First-principles data

Calculations on tetragonal Sc2TiZnN (space group #123) with r²SCAN+rVV10 yield a DOS within ~0.2 eV of E_F of 0.443 states/eV per atom.

With rev-vdW-DF2, we obtain for cubic ZrCu3S4 (space group #215) ((001) in-plane biaxial strain of -1.5%) a DOS within ~0.2 eV of E_F of 1.000 states/eV per atom.

With MS2, we obtain for NaCO3 (space group R-3c) a DOS within ~0.2 eV of E_F of 0.825 states/eV per atom.

With r2SCAN meta-GGA, we obtain for tetragonal V4TaC5 (space group #87) a DOS within ~0.2 eV of E_F of 0.537 states/eV per atom.

Calculations on trigonal Mn5Pd (space group #164) (using the Co5Pd cell parameters) with N12 (remark: doubtful) yield a DOS within ~0.2 eV of E_F of 1.391 states/eV per atom, a spin polarization around the Fermi energy of 11.34 % and a largest local magnetic moment (spin contribution) of 0.656 μB.

With SG4, we obtain for hexagonal AlZr3 (space group #194) a DOS within ~0.2 eV of E_F of 0.853 states/eV per atom.

With optB86b-vdW, we obtain for orthorhombic MnCoPtNi (space group #47) ((001) in-plane biaxial strain of -0.75%) a DOS within ~0.2 eV of E_F of 1.149 states/eV per atom, a mean Fermi velocity ⟨v_F⟩ of 2.639 10⁵ m/s, a spin polarization around the Fermi energy of 33.64 %, a largest local magnetic moment (spin contribution) of 2.872 μB, an E_strained − E_unstrained of 1.511 meV per atom and a mean in-plane stress (negative in compression) of -2.515 GPa.

With HSE06 hybrid DFT, we obtain for cubic Ca2Sc6O (space group #225) a DOS within ~0.2 eV of E_F of 1.165 states/eV per atom.